Calculated properties

[r2SCAN] tetragonal Ge3Nb5(2 1 1) surface: E_surf = 2.09 J m⁻²
[r2SCAN] rhombohedral Cu2Y2Zn15 in No. 166: ħω_p (intraband, unscreened) = 4.17 eV, lowest principal unscreened plasma frequency = 3.95 eV, lowest plasmon excitation energy = 12.73 eV, −ε′/ε″ (633 nm) = 0.19, total solar absorptance of an opaque surface = 34 %, visible light transmission (VLT) through a 10 nm film = 24 %
[PET-OMat-S (machine-learned potential)] half-Heusler MgPtSb, biaxially strained by +0.5% in the (110) plane: lowest zone-centre optic mode frequency (negative when imaginary) = 119.0 1/cm
[r2SCAN] cubic Al4ScY in No. 216: imaginary part of the interband dielectric function at 0.5 eV = 51, imaginary part of the interband dielectric function at 0.75 eV = 26, imaginary part of the interband dielectric function at 1 eV = 23, imaginary part of the interband dielectric function at 1.25 eV = 26, imaginary part of the interband dielectric function at 1.5 eV = 31, imaginary part of the interband dielectric function at 2 eV = 39
[r²SCAN with HSE06 band edges] rhombohedral neodymium gallium borate in No. 155, point defect V_{Nd} (remark: further charges may be stable): ZPL of the conduction-band-to-defect transition (initial charge state -2) = 4.50 eV, dFC (electron capture, initial charge state -2) = 1.36 eV, average vibrational quantum for electron capture by a centre of charge -2 = 95 meV, lower limit of the Huang-Rhys parameter for electron capture at q = -2 = 14.4, classical electron capture barrier for charge state -2 = 1.81 eV, peak emission energy Eem for electron capture at charge -2 (if radiative) = 3.14 eV
[HSE06] monoclinic Mn2Nb3O12V in No. 7: calculated electronic band gap = 2.12 eV
[r2SCAN] monoclinic Ag5AuF4 in No. 8 (remark: signs depend on the cell's orientation): second harmonic generation (SHG) coefficient d13 = 8.16 pm/V, second harmonic generation (SHG) coefficient d11 = 7.48 pm/V, second harmonic generation (SHG) coefficient d33 = 4.21 pm/V, second harmonic generation (SHG) coefficient d12 = -2.64 pm/V, second harmonic generation (SHG) coefficient d31 = -2.51 pm/V, second harmonic generation (SHG) coefficient d32 = 2.17 pm/V
[HSE06] trigonal Cr6O in No. 162: atomic volume = 10.5 Å³/atom
[MS1] orthorhombic Mg4SnTe5 in No. 71: formation energy = -0.72 eV per atom
[r²SCAN+rVV10] monoclinic AsBa2SbSn in No. 11: C46 = -4.2 GPa
[r2SCAN] orthorhombic Sr5YZn6 in No. 65 (remark: metallic, and in good metals electrons carry most of the heat): B/G ratio = 1.56, longitudinal acoustic velocity = 3.62 km s⁻¹, transverse elastic wave velocity vt = 2.13 km s⁻¹, average sound speed v_avg = 2.36 km s⁻¹, Debye temperature (ΘD) = 232 K, minimum lattice thermal conductivity = 0.48 W/(m K)
[r2SCAN] RhPt2Al3 in P4/mmm: spectral reflectance R(λ) at 450 nm = 42 %, spectral reflectance R(λ) at 550 nm = 41 %, spectral reflectance R(λ) at 633 nm = 53 %, spectral reflectance R(λ) at 650 nm = 55 %
[r2SCAN] Sr3AgSbO6 in R-3c: rms displacement of O along c at 298 K = 0.088 angstrom, rms displacement of O perpendicular to c at 298 K = 0.092 angstrom
[r2SCAN] monoclinic Bi5S7 in No. 12, point defect V_{S}× (site 4 of 4), 36-atom simulation cell: electronic density of states near the Fermi level (within about 0.4 eV) = 0.067 states/eV per atom
[r2SCAN] hexagonal Ag3Ga3In in No. 194: plasma energy = 6.55 eV, square root of the mean-square Fermi velocity = 8.92 ×10⁵ m/s, λ × ρ0 = 11.0 ×10⁻¹⁶ Ω m², lowest Drude plasma frequency = 5.98 eV, Drude plasma energy (maximum over directions) = 7.56 eV, product of resistivity and electron mean free path along the most favourable axis = 8.30 ×10⁻¹⁶ Ω m²
[r2SCAN] orthorhombic CoK3O2 in No. 62: ⟨μ_spin(Co)⟩ including induced moments = 2 μ_B
[HSE06] monoclinic zirconium(IV) molybdate in No. 12, point defect H_{i} (remark: further charges may be stable): zero-phonon line for hole capture in charge state 0 = 3.60 eV, dFC (hole capture, initial charge state 0) = 1.26 eV, ⟨ħω⟩ (h⁺ capture, initial q = 0) = 90 meV, lower bound on the HR factor for hole capture at charge 0 = 14.0, classical barrier height Eb for nonradiative h⁺ capture at q = 0 = 1.09 eV, luminescence peak if a centre of charge 0 captures a hole radiatively = 2.34 eV
[HSE06] trigonal F6KMoPb in No. 163: calculated electronic band gap = 3.60 eV
[HSE06] Mg2PN3 in Cmc21, V on Mg's site: ε(2+/1+) − Ev = 0.55 eV, Ec − ε(2+/1+) = 4.52 eV, ε(1+/0) − Ev = 2.36 eV, Ec − ε(1+/0) = 2.71 eV, ε(0/1-) − Ev = 4.11 eV, Ec − ε(0/1-) = 0.95 eV
[r2SCAN] Cs2Mg8SbAs5 in P4/mmm: bulk elastic modulus = 28 GPa
[r²SCAN with HSE06 band edges] film of Fe3Be on amorphous SiO2 (remark: a learned potential made the glass; doubtful): hole Schottky barrier = 5.101 eV
[PBE0] cubic zinc chromite in No. 227: calculated lowest direct bandgap = 5.37 eV
[r²SCAN+rVV10] rhombohedral Ag2Br6Cs2Mg in No. 166: average QTAIM charge of Cs = 0.87 e, average QTAIM charge of Ag = 0.43 e, average QTAIM charge of Mg = 1.71 e, average QTAIM charge of Br = -0.72 e
[r²SCAN+rVV10] orthorhombic AgNa3Te2 in No. 72: mass per unit volume = 4.10 g cm⁻³, cohesive energy of the solid = 2.74 eV per atom
[r2SCAN] tetragonal Au2CaGaIn in No. 129: number of 5d electrons per gold atom in filled states = 9.6, occupied Au 5d band centre relative to EF = -5.05 eV, number of 5s electrons per indium atom in filled states = 1.5, occupied In 5s band centre relative to EF = -5.80 eV, number of 5p electrons per indium atom in filled states = 2.6, occupied In 5p band centre relative to EF = -2.90 eV
[MACE-MPA-0+D3(BJ) (machine-learned potential)] rhombohedral Br2Sr2Te in No. 166: GH = 6.85 GPa, aggregate Young's modulus Y (VRH) = 17.61 GPa, elastic tensor component C11 = 37.31 GPa, elastic tensor component C12 = 11.60 GPa, elastic tensor component C13 = 8.78 GPa, elastic tensor component C33 = 11.74 GPa
[r²SCAN+rVV10] BaHfZnAs3 in P21/m: number of 5p electrons per barium atom in filled states = 6.0, occupied Ba 5p band centre relative to EF = -13.05 eV, number of 5d electrons per hafnium atom in filled states = 2.9, number of 3d electrons per zinc atom in filled states = 10, occupied Zn 3d band centre relative to EF = -7.02 eV, number of 4s electrons per arsenic atom in filled states = 1.7
[PBEsol] rhombohedral nickelous carbonate in No. 167 (remark: in its own antiferromagnetic order): net spin moment = 0.00 μB/atom
[MS0] Nb4Ga2BC in P-3m1 (remark: doubtful: it includes the strain energy of another functional's geometry): ΔE relative to the P-31m configuration = 13.69 meV/atom
[r²SCAN+rVV10] Ra2H2Te in I4/mmm: E(VB) − E(VB−1) = 0.00 eV
[r2SCAN] trigonal Mg3Nb6O11 in No. 164 (remark: without LO-TO splitting): maximum zone-center phonon frequency (no LO-TO splitting) = 709 1/cm
[HSE06 + spin-orbit coupling] cubic B6Mg4O12S in No. 217, conduction-band electrons: (S²σ/τ)_max at T = 300 K = 2.9 ×10¹⁰ W/(m K² s), (S²σ/τ)_max at T = 600 K = 8.0 ×10¹⁰ W/(m K² s), (S²σ/τ)_max at T = 900 K = 14 ×10¹⁰ W/(m K² s)